Computed values

B1 Fe1 V1 (space group Pmma, no. 51) was studied in GGA-PBE, where its unit cell volume (Z = 6) equals 171.4 Å³.

Within DFT-LDA, RbMnSb (space group P4/nmm) is found to have a unit cell volume of 165.6 Å³ and a number of formula units Z of 2.

I3 Li1 Ni1 (space group R3c, no. 161) was studied in r²SCAN, where its cell volume V (hexagonal axes) equals 850.8 Å³, its number of formula units Z equals 6 and its volume per atom equals 28.36 Å³.

Within r²SCAN, Cu6 Gd1 (space group Pnma, no. 62) is found to have a unit cell volume of 395.1 Å³ and a number of atoms in the cell of 28.

Si2 Zr1 (space group Cmcm, no. 63) was studied in HISS, where its conventional cell volume (12 atoms) equals 197.3 Å³.

B2 Fe1 O6 Pb1 (space group R-3, no. 148) was studied in r²SCAN+U, where its volume of the conventional unit cell (hexagonal axes, 30 atoms) equals 322.5 Å³.

Al1 Fe6 Hf5 (space group Immm, no. 71) was studied in r²SCAN, where its unit cell volume (Z = 2) equals 349.9 Å³ and its volume per atom equals 14.58 Å³.

Within r²SCAN, As2 Ru1 Sr1 (space group P4/nmm, no. 129) is found to have a cell volume (Z = 2) of 178.6 Å³.

Within r²SCAN, Bi2 C8 Na1 Ta1 Zr8 (space group R-3m, no. 166) is found to have a volume of the conventional unit cell (hexagonal axes, Z = 3) of 915.0 Å³ and a volume per atom of 15.25 Å³.

Ge3 Si3 V1 W2 (space group Cm, no. 8) was studied in GGA-PBEsol, where its unit cell volume equals 250.0 Å³ and its number of formula units Z equals 2.

Al1 Cu1 Mg1 (space group P-62m, no. 189) was studied in HSEsol+SOC, where its volume of the conventional unit cell equals 145.4 Å³, its number of formula units Z equals 3 and its volume per atom equals 16.16 Å³.

Au7 Rb4 Sn2 (space group R-3m, no. 166) was studied in PET-OMat-S (machine-learned potential), where its unit cell volume (hexagonal axes) equals 1241 Å³ and its number of atoms in the cell equals 39.

Within r²SCAN+rVV10, Sc6 Se1 Te8 (space group P3m1, no. 156) is found to have a volume of the conventional unit cell (Z = 1) of 442.5 Å³ and a volume per atom of 29.50 Å³.

Ga6 N5 P1 (space group P31m, no. 157) was studied in r²SCAN, where its unit cell volume (Z = 1) equals 151.3 Å³.

Within GGA-PBEsol, As1 Be2 Li2 P1 (space group P-6m2, no. 187) is found to have a conventional cell volume of 86.14 Å³ and a number of formula units Z of 1.

Ir2 Rh1 Zn1 (space group C2/m, no. 12) was studied in r²SCAN, where its cell volume (8 atoms) equals 111.2 Å³.